DFT results

crystal	symmetry	case	theory	result
Bi₃GaO₆ (bismuth gallium oxide)	Cmc2₁, No. 36	-	DFT-HSE06	minimum vertical separation between the two lowest conduction bands near the CBM (HSE06, up to 5 eV) 0.31 eV
GaAs₅ (gallium arsenide)	Pbam, No. 55	carriers: electrons	DFT-HSE06	minimum vertical separation between the two lowest conduction bands near the CBM (HSE06, up to 5 eV) 0.00 eV; limited electron m*_DOS (HSE06) 0.48 m₀